- AgPt<sub>8</sub> (P-31m, #162): r2SCAN meta-GGA convex hull distance ΔE<sub>hull</sub> 36 meV atom⁻¹, E<sub>coh</sub> 5.35 eV atom⁻¹, electronic DOS g(E<sub>F</sub>) 1.44 per eV per atom, band value of the electronic specific heat coefficient 30.51 mJ/(mol K²), calculated density 19.94 g/cm³, formation enthalpy with spin-orbit coupling 0.018 eV atom⁻¹
- Ti<sub>5</sub>B<sub>2</sub>Sb (I4/mcm, #140): r2SCAN meta-GGA convex hull distance ΔE<sub>hull</sub> 72 meV atom⁻¹, E<sub>coh</sub> 5.39 eV atom⁻¹, electronic DOS g(E<sub>F</sub>) 0.87 per eV per atom, band value of the electronic specific heat coefficient 16.40 mJ/(mol K²), calculated density 5.44 g/cm³, formation enthalpy with spin-orbit coupling -0.600 eV atom⁻¹
- Ga<sub>9</sub>Co<sub>2</sub>Ca (P6/mmm, #191): r2SCAN meta-GGA convex hull distance ΔE<sub>hull</sub> 14 meV atom⁻¹, E<sub>coh</sub> 3.37 eV atom⁻¹, electronic DOS g(E<sub>F</sub>) 0.15 per eV per atom, band value of the electronic specific heat coefficient 4.2 mJ/(mol K²), calculated density 6.51 g/cm³
- Sc<sub>2</sub>BaS<sub>3</sub> (P-3m1, #164): r2SCAN meta-GGA convex hull distance ΔE<sub>hull</sub> 89 meV atom⁻¹, E<sub>coh</sub> 5.29 eV atom⁻¹, electronic DOS g(E<sub>F</sub>) 0.45 per eV per atom, band value of the electronic specific heat coefficient 6.30 mJ/(mol K²), calculated density 4.17 g/cm³
- Cr<sub>15</sub>NiO<sub>24</sub> (R3, #146): r2SCAN+U convex hull distance ΔE<sub>hull</sub> 12 meV atom⁻¹, electronic DOS g(E<sub>F</sub>) 0.26 per eV per atom, band value of the electronic specific heat coefficient 24.0 mJ/(mol K²), calculated density 5.24 g/cm³
- ZrGaTe (P4/nmm, #129): r2SCAN meta-GGA convex hull distance ΔE<sub>hull</sub> 85 meV atom⁻¹, E<sub>coh</sub> 4.37 eV atom⁻¹, electronic DOS g(E<sub>F</sub>) 0.42 per eV per atom, band value of the electronic specific heat coefficient 2.97 mJ/(mol K²), calculated density 7.26 g/cm³, formation enthalpy with spin-orbit coupling -0.765 eV atom⁻¹
- Co2Rh5Ir2 (C2/m): r2SCAN meta-GGA convex hull distance ΔE<sub>hull</sub> 52 meV atom⁻¹, E<sub>coh</sub> 5.63 eV atom⁻¹, electronic DOS g(E<sub>F</sub>) 1.07 per eV per atom, band value of the electronic specific heat coefficient 22.59 mJ/(mol K²), calculated density 14.09 g/cm³, formation enthalpy with spin-orbit coupling 0.018 eV atom⁻¹
- Zr<sub>4</sub>HfMg<sub>2</sub> (Cmmm, #65): r2SCAN meta-GGA convex hull distance ΔE<sub>hull</sub> 99 meV atom⁻¹, E<sub>coh</sub> 4.58 eV atom⁻¹, electronic DOS g(E<sub>F</sub>) 1.00 per eV per atom, band value of the electronic specific heat coefficient 16.59 mJ/(mol K²), calculated density 5.97 g/cm³, formation enthalpy with spin-orbit coupling 0.071 eV atom⁻¹
- K<sub>7</sub>Pt<sub>4</sub>(CN)<sub>16</sub>·6H<sub>2</sub>O (P-1, #2): r2SCAN+rVV10 convex hull distance ΔE<sub>hull</sub> 151 meV atom⁻¹, E<sub>coh</sub> 4.97 eV atom⁻¹, electronic DOS g(E<sub>F</sub>) 0.016 per eV per atom, band value of the electronic specific heat coefficient 2.4 mJ/(mol K²), calculated density 3.01 g/cm³, formation enthalpy with spin-orbit coupling -0.445 eV atom⁻¹
- Sn<sub>2</sub>Y<sub>6</sub>AsTe<sub>3</sub> (C2/m, #12): r2SCAN+rVV10 convex hull distance ΔE<sub>hull</sub> 11 meV atom⁻¹, E<sub>coh</sub> 5.08 eV atom⁻¹, electronic DOS g(E<sub>F</sub>) 0.21 per eV per atom, band value of the electronic specific heat coefficient 6.0 mJ/(mol K²), calculated density 5.91 g/cm³, formation enthalpy with spin-orbit coupling -1.449 eV atom⁻¹
- Cu<sub>5</sub>Sr (F-43m, #216): r2SCAN meta-GGA convex hull distance ΔE<sub>hull</sub> 140 meV atom⁻¹, E<sub>coh</sub> 3.45 eV atom⁻¹, electronic DOS g(E<sub>F</sub>) 0.53 per eV per atom, band value of the electronic specific heat coefficient 7.50 mJ/(mol K²), calculated density 7.35 g/cm³
- ZnCa<sub>6</sub>Si<sub>2</sub> (Immm, #71): r2SCAN meta-GGA convex hull distance ΔE<sub>hull</sub> 85 meV atom⁻¹, E<sub>coh</sub> 2.92 eV atom⁻¹, electronic DOS g(E<sub>F</sub>) 0.49 per eV per atom, band value of the electronic specific heat coefficient 10.35 mJ/(mol K²), calculated density 2.28 g/cm³
- CuLaGe (P-6m2, #187): r2SCAN meta-GGA convex hull distance ΔE<sub>hull</sub> 23 meV atom⁻¹, E<sub>coh</sub> 4.62 eV atom⁻¹, electronic DOS g(E<sub>F</sub>) 0.45 per eV per atom, band value of the electronic specific heat coefficient 3.18 mJ/(mol K²), calculated density 6.91 g/cm³
- Pd<sub>4</sub>La<sub>2</sub>GeSi<sub>3</sub> (P-4m2, #115): r2SCAN meta-GGA convex hull distance ΔE<sub>hull</sub> 23 meV atom⁻¹, E<sub>coh</sub> 5.13 eV atom⁻¹, electronic DOS g(E<sub>F</sub>) 0.51 per eV per atom, band value of the electronic specific heat coefficient 12.0 mJ/(mol K²), calculated density 7.66 g/cm³
- Al<sub>3</sub>Pd (Pnma, #62): r2SCAN meta-GGA convex hull distance ΔE<sub>hull</sub> 25 meV atom⁻¹, E<sub>coh</sub> 4.20 eV atom⁻¹, electronic DOS g(E<sub>F</sub>) 0.24 per eV per atom, band value of the electronic specific heat coefficient 2.24 mJ/(mol K²), calculated density 4.80 g/cm³; vs observed: Al3Pd (phase not stated): density 4.583 g/cm³ (X-ray)
- Co<sub>5</sub>AgSe<sub>8</sub> (Cm, #8): r2SCAN meta-GGA convex hull distance ΔE<sub>hull</sub> 60 meV atom⁻¹, E<sub>coh</sub> 3.59 eV atom⁻¹, electronic DOS g(E<sub>F</sub>) 0.22 per eV per atom, band value of the electronic specific heat coefficient 7.4 mJ/(mol K²), calculated density 6.73 g/cm³
- CdSc3(BO3)4 (R32): r2SCAN meta-GGA convex hull distance ΔE<sub>hull</sub> 62 meV atom⁻¹, E<sub>coh</sub> 6.46 eV atom⁻¹, electronic DOS g(E<sub>F</sub>) 0.23 per eV per atom, band value of the electronic specific heat coefficient 10.8 mJ/(mol K²), calculated density 3.68 g/cm³
- Mg (P6<sub>3</sub>/mmc, #194): r2SCAN meta-GGA convex hull distance ΔE<sub>hull</sub> 14 meV atom⁻¹, E<sub>coh</sub> 1.70 eV atom⁻¹, electronic DOS g(E<sub>F</sub>) 0.44 per eV per atom, band value of the electronic specific heat coefficient 1.03 mJ/(mol K²), calculated density 1.78 g/cm³; vs observed: Mg (hcp, P63/mmc): cohesive energy 35.6 kcal/mol (heat of sublimation); Mg (phase not stated): Sommerfeld coefficient 1.36 mJ/(mol K²) (1.8 to 4.2 K, low-temperature calorimetry), density 1.74 g/cm³ (hexagonal)
- NiCoZrSc (F-43m, #216): r2SCAN meta-GGA convex hull distance ΔE<sub>hull</sub> 59 meV atom⁻¹, E<sub>coh</sub> 5.12 eV atom⁻¹, electronic DOS g(E<sub>F</sub>) 0.74 per eV per atom, band value of the electronic specific heat coefficient 7.00 mJ/(mol K²), calculated density 6.54 g/cm³
- Cd<sub>4</sub>RbAs<sub>2</sub>P (R-3m, #166): r2SCAN+rVV10 convex hull distance ΔE<sub>hull</sub> 11 meV atom⁻¹, E<sub>coh</sub> 2.28 eV atom⁻¹, electronic DOS g(E<sub>F</sub>) 0.02 per eV per atom, band value of the electronic specific heat coefficient 0.48 mJ/(mol K²), calculated density 5.70 g/cm³
- Ni5CuAl2 (I4/mmm): r2SCAN meta-GGA convex hull distance ΔE<sub>hull</sub> 7 meV atom⁻¹, E<sub>coh</sub> 4.69 eV atom⁻¹, electronic DOS g(E<sub>F</sub>) 0.49 per eV per atom, band value of the electronic specific heat coefficient 9.36 mJ/(mol K²), calculated density 7.70 g/cm³
- 1T-SiTe2 (P-3m1): r2SCAN+rVV10 convex hull distance ΔE<sub>hull</sub> 121 meV atom⁻¹, E<sub>coh</sub> 3.24 eV atom⁻¹, electronic DOS g(E<sub>F</sub>) 0.49 per eV per atom, band value of the electronic specific heat coefficient 3.45 mJ/(mol K²), calculated density 5.62 g/cm³, formation enthalpy with spin-orbit coupling 0.038 eV atom⁻¹; vs observed: SiTe2 (phase not stated): density 4.39 g/cm³
- GaAu<sub>8</sub>Sb<sub>2</sub> (C2/m, #12): r2SCAN meta-GGA convex hull distance ΔE<sub>hull</sub> 69 meV atom⁻¹, E<sub>coh</sub> 3.20 eV atom⁻¹, electronic DOS g(E<sub>F</sub>) 0.36 per eV per atom, band value of the electronic specific heat coefficient 9.2 mJ/(mol K²), calculated density 13.76 g/cm³, formation enthalpy with spin-orbit coupling 0.008 eV atom⁻¹
- Ba4IrAg3 (Pm): r2SCAN meta-GGA convex hull distance ΔE<sub>hull</sub> 58 meV atom⁻¹, E<sub>coh</sub> 3.21 eV atom⁻¹, electronic DOS g(E<sub>F</sub>) 0.62 per eV per atom, band value of the electronic specific heat coefficient 11.60 mJ/(mol K²), calculated density 6.60 g/cm³, formation enthalpy with spin-orbit coupling -0.211 eV atom⁻¹